Computed values

Pd12Cu6Al (R-3, #148) was studied in r2SCAN meta-GGA, where its volume of the unit cell (hexagonal axes, Z = 3) equals 789.4 Å³.

Y2N (P6_3mc, #186) was studied in r2SCAN meta-GGA, where its unit cell volume (6 atoms) equals 126.5 Å³.

Within r2SCAN meta-GGA, YIr3B (Pm-3m, #221) is found to have a cell volume of 74.05 Å³ and a number of atoms in the cell of 5.

Within r2SCAN meta-GGA, Hf4N3 (R-3m, #166) is found to have a unit cell volume (hexagonal axes, Z = 3) of 277.8 Å³ and a volume per atom of 13.23 Å³.

Within DFT (PBE), AlSc2N3 (C2/m, #12) is found to have a cell volume of 253.6 Å³ and a number of formula units Z of 4.

Within r2SCAN meta-GGA, YPd6Zn6 (Immm, #71) is found to have a unit cell volume of 393.9 Å³ and a number of atoms in the cell of 26.

Within SevenNet-0 (machine-learned potential), BaPbSn2O6 (P4/mmm) is found to have a cell volume (10 atoms) of 143.8 Å³.

Within PET-OMAD-S+D3(BJ) (machine-learned potential), Al2Se2ClBr (Cm, #8) (remark: doubtful: it relaxed to a cell whose proportions differ from the given one's by over 8%) is found to have a volume of the conventional unit cell (12 atoms) of 291.0 Å³.

Within DFT (PBEsol), Sr4Se3S (Pm-3m) is found to have a volume of the conventional unit cell of 232.7 Å³ and a number of atoms in the cell of 8.

Within HSE06 hybrid DFT, La3IrO6 (Ia-3) is found to have a unit cell volume (Z = 8) of 1286 Å³.

Zr3V2N5 (Immm) was studied in MACE-MPA-0 (machine-learned potential), where its unit cell volume equals 221.4 Å³, its number of formula units Z equals 2 and its volume per atom equals 11.07 Å³.

C10H8N4I4 (P-1, #2) was studied in r2SCAN+rVV10, where its cell volume (26 atoms) equals 385.1 Å³.

KAgC2 (P4/mmm, #123) was studied in r2SCAN meta-GGA, where its volume of the unit cell (Z = 1) equals 95.69 Å³.

Li2GaBS4 (I-4) was studied in optB86b-vdW, where its unit cell volume equals 277.8 Å³ and its number of atoms in the cell equals 16.

Rb2HgBi (Cmcm, #63) was studied in SG4, where its conventional cell volume (16 atoms) equals 655.5 Å³ and its volume per atom equals 40.97 Å³.

Within HSEsol, Ag16Cd7TcSi8O32 (P1, #1) is found to have a unit cell volume (Z = 1) of 839.7 Å³.

Within r2SCAN+rVV10, CsGeTaS5 (P-1) is found to have a cell volume V of 414.4 Å³ and a number of atoms in the cell of 16.

BaFe2Se3 (Pnma, #62) was studied in rev-vdW-DF2, where its volume of the unit cell (Z = 4) equals 561.4 Å³ and its volume per atom equals 23.39 Å³.

Within r2SCAN meta-GGA, La2PSb (R-3m, #166) is found to have a unit cell volume (hexagonal axes) of 377.2 Å³, a number of formula units Z of 3 and a volume per atom of 31.43 Å³.

Ni(BF4)F (I-4, #82) was studied in r2SCAN+U, where its unit cell volume (56 atoms) equals 633.4 Å³ and its volume per atom equals 11.31 Å³.

Within r2SCAN meta-GGA, Zn7Ge(SH)16 (C2, #5) is found to have a conventional cell volume (80 atoms) of 1394 Å³ and a volume per atom of 17.43 Å³.

Within DFT (PBEsol), SrYPt2Zn2 (P-3m1, #164) is found to have a volume of the conventional unit cell (6 atoms) of 126.7 Å³.

InGa2AlO6 (Cm, #8) was studied in MACE-MPA-0 (machine-learned potential), where its unit cell volume (20 atoms) equals 227.9 Å³.

Within DFT (PBEsol), Ga3PAs2 (P63mc) is found to have a cell volume (12 atoms) of 261.2 Å³.

Within r2SCAN meta-GGA, KScS2 (P63/mmc) is found to have a cell volume V (8 atoms) of 184.0 Å³.

SrCa3Mn4O12 (Pmc2_1, #26) was studied in r2SCAN meta-GGA, where its unit cell volume equals 417.2 Å³ and its number of formula units Z equals 2.

Within DFT (PBEsol), Ti3MoSi2Ge2 (Pmm2) is found to have a unit cell volume of 120.4 Å³ and a number of atoms in the cell of 8.

Na2ZnH4 (P2_1/m, #11) was studied in r2SCAN meta-GGA, where its unit cell volume (14 atoms) equals 181.9 Å³ and its volume per atom equals 12.99 Å³.

Sr2Co2O5 (Pmc2_1, #26) was studied in HSE06 hybrid DFT, where its conventional cell volume equals 478.4 Å³ and its number of atoms in the cell equals 36.

CuPt-ordered InAlP2 was studied in r2SCAN meta-GGA, where its unit cell volume (hexagonal axes, 12 atoms) equals 275.7 Å³.

Within vdW-DF2, IrTeBr (P3m1, #156) is found to have a cell volume (3 atoms) of 86.44 Å³.

Within r2SCAN+rVV10, HgTl2Te (R-3m) is found to have a conventional cell volume (hexagonal axes, 12 atoms) of 385.1 Å³ and a volume per atom of 32.09 Å³.